Simulation summary

Calculations on Rb2BaPu2O7 in I4/mmm, no. 139 with DFT (r2SCAN) yield an electron mass (in the ab plane) of 44 m_e.
With DFT (r2SCAN), we obtain for K2LiPaO4 in P2/m an electron mass (along b) of 2.8 m_e, an electron mass (at 8° from the normal to the ab plane) of 6.0 m_e and an electron mass (at 8° from a) of 23 m_e.
With r2SCAN+rVV10, we obtain for K2PI5 in I4mm an electron mass (in the ab plane) of 0.39 m_e and an electron mass (along c) of 1.2 m_e.
With r2SCAN+rVV10, we obtain for Cs3Sc3NpS8 in R-3m, no. 166 an electron mass (in the ab plane) of 2.4 m_e.
Calculations on Ag2HgSCl2 in Cmc21, no. 36 with r2SCAN+rVV10 yield an electron mass (along b) of 0.32 m_e, an electron mass (along c) of 0.34 m_e and an electron mass (along a) of 0.43 m_e.
With r2SCAN+U, we obtain for CoTi(PO4)2 in P-1, no. 2 an electron mass (along a) of 8.4 m_e, an electron mass (along b) of 12 m_e and an electron mass (normal to the ab plane) of 34 m_e.
Calculations on RbZnScSe3 in Cmcm, no. 63 with r2SCAN+rVV10 yield an electron mass (along a) of 0.44 m_e, an electron mass (along c) of 1.5 m_e and an electron mass (along b) of 8.6 m_e.
With DFT (r2SCAN), we obtain for K2La4Cu4S9 in C2/m, no. 12 an electron mass (along b) of 0.42 m_e and an electron mass (along a) of 0.90 m_e.
Calculations on ScP2O7 in P21, no. 4 with DFT (r2SCAN) yield an electron mass (at 5° from a) of 4.7 m_e, an electron mass (along b) of 19 m_e and an electron mass (at 5° from the normal to the ab plane) of 40 m_e.
With DFT (r2SCAN), we obtain for Ca2CuTeO6 in P21/c an electron mass (at 18° from c) of 3.4 m_e, an electron mass (along b) of 11 m_e and an electron mass (at 18° from the normal to the bc plane) of 14 m_e.
With r2SCAN+U, we obtain for CdNiGe2O6 in C2/c an electron mass (at 2° from the normal to the ab plane) of 0.29 m_e, an electron mass (at 2° from a) of 0.32 m_e and an electron mass (along b) of 0.33 m_e.
With DFT (r2SCAN), we obtain for SrSnO3 (strontium tin oxide) in C2221, no. 20 an electron mass (along b) of 0.33 m_e, an electron mass (along c) of 0.34 m_e and an electron mass (along a) of 0.35 m_e.